formula, space group, system, method, remark, result
Sr2Ni(SeO3)3, "P-1, no. 2", at a temperature of 300 K, r2SCAN+U, -, lattice thermal conductivity along the a axis 1.2 W/(m K); lattice thermal conductivity κl in the b direction 1.1 W/(m K); κ_lat (c axis) 1.4 W/(m K)
Ba2AlSbTe5, "Pnma, no. 62", -, r2SCAN+rVV10, -, n-type DOS effective mass 1.3 m₀; effective density of states at the conduction band edge at 300 K 3.6e+19 cm⁻³; E_CB2 − E_CB1 0.00 eV; effective mass (holes) 1.9 m₀; mh* (DOS) 5.5 m₀; effective DOS Nv (T = 300 K) 3.2e+20 cm⁻³
BaTiO, P-1, -, r2SCAN meta-GGA, the magnetic order is undecided, magnetization M 0.07 Bohr magnetons per atom
Hf2Al2NbN5, "R-3m, no. 166", -, DFT (PBEsol), -, average DOS within approximately ±0.2 eV of the Fermi level 0.166 states/eV per atom
Sc2CoPt3Si4, "P-4m2, no. 115", -, r2SCAN meta-GGA, -, absolute value of the nuclear quadrupole coupling constant of cobalt 44.6 MHz; highest Co NQR frequency 9.57 MHz
EuTiN2, "Pmmn, no. 59", -, r2SCAN meta-GGA, -, nitrogen 2p occupation number per atom 4.1; occupied N 2p band center relative to the Fermi level -4.00 eV
CePd3In2, "Pnma, no. 62", -, r2SCAN meta-GGA, -, colour parameter L* 75; a* (CIELAB colour) 3; b* 1; chroma in the CIE L*a*b* colour space 3
Y5Au2Bi, "I4/mcm, no. 140", -, r2SCAN meta-GGA, -, formation energy from the elements -0.81 eV/atom
Ti2NbB4, Immm, "Ta substituting for Nb, 1 in 5", MS-PBEl, doubtful: it includes the strain energy of another functional's geometry, substitution energy E_sub 0.09 eV
Mg5In6Sn, "Immm, no. 71", -, r2SCAN meta-GGA, -, Bader volume averaged over Mg sites 8.4 Å^3; Bader volume averaged over In sites 34.4 Å^3; Bader volume averaged over Sn sites 32.3 Å^3
Y4Mg3Al, "R-3m, no. 166", -, r2SCAN meta-GGA, -, DOS at the Fermi level 0.85 per eV per atom
AgPH2Se4, "P1, no. 1", -, HSE06 hybrid DFT, -, theoretical E_gap 2.47 eV
paraelectric antimony sulphoiodide, -, -, r2SCAN+D3, -, bulk modulus 20 GPa
Ti4GeSi, "P4/mcc, no. 124", -, r2SCAN meta-GGA, -, elastic constant C11 252 GPa; elastic constant C12 97.3 GPa; elastic constant C13 74.2 GPa; elastic constant C33 300 GPa; elastic constant C44 127 GPa; elastic constant C66 94.4 GPa
NiGeTe, "Pmn21, no. 31", -, r2SCAN meta-GGA, -, imaginary dielectric function ε2 (interband only) at 0.5 eV 17; imaginary dielectric function ε2 (interband only) at 0.75 eV 17; imaginary dielectric function ε2 (interband only) at 1 eV 20; imaginary dielectric function ε2 (interband only) at 1.25 eV 33; imaginary dielectric function ε2 (interband only) at 1.5 eV 32; imaginary dielectric function ε2 (interband only) at 2 eV 34
ferroelectric orthorhombic HfO2 (100)/Si2N2O (110) stack, -, -, r2SCAN+rVV10, -, work of separation 2.84 J/m2; shortest interatomic distance across the interface 1.66 Å; dipole-induced potential shift at the interface -0.52 eV